α-VO(SO4) (space group P4/n) was studied in r2SCAN+U+rVV10, where its net magnetisation equals 1.00 μB per formula unit.
Within PBE, CuNi6Al (space group P4/mmm) is found to have a total magnetic moment of 2.27 μB per formula unit.
La6Cu5Sb8 (space group #82) was studied in PBEsol, where its net moment per formula unit equals 0.00 μB.
W8Mo2N11 (space group #65) was studied in r²SCAN, where its total spin moment per formula unit equals 0.00 μB.
VZrPt2S8 (space group #156) was studied in rev-vdW-DF2 (remark: another spin order may be lower), where its total magnetic moment per formula unit equals 1.09 μB.
CuNbO3(CO2) (space group #99) was studied in r2SCAN+rVV10, where its net magnetisation equals 0.00 μB per formula unit.
Li3Zn2Si2 (space group #156) was studied in r2SCAN+rVV10, where its total magnetic moment equals 0.00 μB per formula unit.
Within r2SCAN+rVV10, SnP (space group #164) is found to have a magnetic moment of 0.00 μB per formula unit.
Ti3Pd2Zn (space group #99) was studied in PBEsol, where its net magnetic moment equals 0.51 μB per formula unit.
Within AM05, MoAl2 (space group Fm-3m) (remark: doubtful) is found to have a magnetic moment of 0.00 μB/formula unit.
Within r²SCAN, Heusler TiCo2Mn (space group #225) (remark: doubtful) is found to have a total spin moment of 5.01 μB/formula unit.
SrCuSi3 (space group I4mm) was studied in r²SCAN, where its total spin moment equals 0.00 μB/formula unit.
Cu4MnTe4 (space group #121) was studied in r2SCAN+rVV10, where its total spin moment equals 3.67 μB per formula unit.
TbSF (space group P4/nmm) was studied in r²SCAN (remark: 4f moments left out), where its total magnetic moment equals 0.00 μB per formula unit.
Mn6CuAlC2 (space group #123) was studied in PBE (remark: another spin order may be lower), where its net magnetisation equals 10.26 μB per formula unit.
Within r2SCAN+rVV10, Bi2Sn2Te5 (space group #164) is found to have a net moment per formula unit of 0.00 μB.